Computed values

According to B3LYP, barite-type BaCrO₄ has a cell volume of 389.5 Å³ and a number of formula units Z of 4. At the GGA-PBEsol level, cubic MoC shows a cell volume of 81.14 Å³, a number of formula units Z of 4 and a volume per atom of 10.14 Å³.